DFT results

crystal; space group; case; functional; remark; result; experiment
La3YAl4; P4/mmm; -; r2SCAN meta-GGA; -; "absorptive part of the interband relative permittivity at 3 eV 12; absorptive part of the interband relative permittivity at 5 eV 4.7"; -
Au4 Bi1 Ca4 Sb3; P-43m; in the unit cell of Sr₄Au₄BiSb₃; SevenNet-0 (machine-learned potential); -; minimum optical phonon frequency ω_min at the Γ point (imaginary modes negative) 24.97 1/cm; -
NaZnGe; Imm2; -; isotropic Eliashberg theory in r²SCAN; -; isotropic Eliashberg T_c (r2SCAN, SOC-corrected where applicable) 5.6 K; -
Sb3 Si1 Zr2; P-4m2; -; r2SCAN meta-GGA; -; "stiffness coefficient c11 177 GPa; stiffness coefficient c12 70.6 GPa; stiffness coefficient c13 50.6 GPa; stiffness coefficient c33 209 GPa; stiffness coefficient c44 47.6 GPa; stiffness coefficient c66 96.6 GPa"; -
Co9 Nb2 Ta1; -; slab model of the (0001) surface, with a thickness of about 12 Å, orientation given in the ordered crystal's own axes; SCAN+rVV10; -; "density of states within about 0.2 eV of the Fermi energy 0.458 states/eV per atom; spin polarization near the Fermi level -40.79 %; maximum local spin moment 1.320 μB"; -
Ru4Pt2NiAl7; C2/m; -; DFT (PBEsol); -; "density of states within about 0.4 eV of the Fermi energy 0.225 states/eV per atom; Hill shear modulus 120.8 GPa; VRH-averaged elastic modulus E 304.7 GPa; polycrystalline Poisson's ratio ν (Hill average) 0.262; polycrystalline longitudinal sound velocity 6.303 km/s; transverse acoustic velocity v_T in polycrystalline form 3.582 km/s"; -
Ca1 Se2; I4/mcm; -; r2SCAN meta-GGA; -; atomic volume 24.6 Å³ per atom; -
fcc Ir; Fm-3m; -; r2SCAN meta-GGA; -; "mean linear thermal expansion coefficient at 300 K within the full quasi-harmonic approximation (r2SCAN) 6.7 ppm/°C; fraction of the positive contribution to thermal expansion canceled by modes with negative Grüneisen parameters at 300 K (r2SCAN) 0.00 %"; linear thermal expansion coefficient = 6.5 10⁻⁶/K (273 to 373 K)
InP4N7; Pmn21; -; r2SCAN meta-GGA; signs depend on the cell's orientation; "r33^el -0.71 pm/V; r51^el 1.20 pm/V; r13^el 1.14 pm/V; r23^el 0.34 pm/V; r42^el 0.34 pm/V"; -
high-temperature clinoenstatite (MgSiO3); C2/c; -; r2SCAN meta-GGA; -; "largest phonon frequency in the Brillouin zone 1159 1/cm; ω_LO,max at Γ 1147 1/cm; first moment of the normalized phonon density of states 497 1/cm; Debye temperature from the first moment of the phonon density of states 954 K; largest gap in the phonon spectrum 129 1/cm; ZPVE 92.5 meV/atom"; MgSiO3 (enstatite, Pbca): Debye temperature = 731 K (298 K, from elastic constants, from room-temperature elastic moduli)
As2 Fe1 O6; C2/m; -; r²SCAN+U; -; mean combined spin moment of each Fe atom and the polarization it induces 4 μB; -
KIn2I3; I4/mmm; -; r²SCAN+rVV10; -; "average Bader volume of K 22.4 Å³; average Bader volume of In 32.7 Å³; average Bader volume of I 53.8 Å³"; -
Hg1 S6 Te2 Zn7; P3m1; +1% biaxial strain parallel to (0001); DFT (PBEsol); without LO-TO splitting; highest Γ-point phonon frequency 330 1/cm; -
Ga3 Mg3 Pd1 Pt2; P-62m; -; r2SCAN meta-GGA; metallic, and in good metals electrons carry most of the heat; "Pugh's ratio B/G 2.72; longitudinal acoustic velocity 4.10 km/s; transverse sound velocity 2.03 km/s; average sound speed v_avg 2.28 km/s; Debye characteristic temperature 268 K; minimum lattice thermal conductivity 0.71 W m-1 K-1"; -
Ta5Cr3; P4/mmm; -; HISS; -; density of states within about 0.2 eV of the Fermi energy 0.761 states/eV per atom; -
HfMoNi6; P-6m2; (10-10) surface, no spin; r2SCAN meta-GGA; -; surface energy σ 2.36 J/m²; -
Ba9 Br16 Sn5; R-3m; -; r2SCAN meta-GGA; -; magnetic moment 0.00 μ_B/atom; -
cubic YB₆(111) on top of trigonal CaSb₂O₆(11-20); -; -; r²SCAN+rVV10; -; "minimum interfacial distance 1.38 Å; interfacial dipole shift -1.90 eV"; -
Rb2KCdH5; I4/mcm; -; r2SCAN meta-GGA; -; ΔE(VB1–VB2) 0.47 eV; -
La2HfO5; C2/c; -; r2SCAN meta-GGA; -; "high-frequency relative permittivity 4.31; lattice contribution to the permittivity ε_latt 19.5; optical refractive index 2.08; n_max − n_min 0.031; below-gap reflectance 0.122; electronic polarizability 15.3 Å³ per formula unit"; -
Li3 Se3 Y1; R-3; -; r2SCAN meta-GGA; -; ΔE(VB1–VB2) 0.07 eV; -
La(111) in contact with Ta-ended TaN(10−11) (tungsten carbide structure); -; -; r²SCAN+rVV10; this method failed its lab check; "W_sep 2.91 J/m²; adhesion work (no more than twice the surface energy of the metal) 1.70 J/m²; contact angle θ 0 degrees"; -
thoreaulite (Ta₂SnO₆); -; -1% strain applied along the [010] axis; HSE06 hybrid DFT; -; "d_max from Ta to its first coordination shell 2.144 Å; mean ε_trans 0.343 %"; -
Br4 Cs2 I2 Pd1; I4/mmm; 300 K; r²SCAN+rVV10; -; "median phonon MFP for thermal transport 4.6 nm; median v_g of heat-carrying phonons 1.4 km/s; median relaxation time τ of the heat carriers 3.2 ps"; -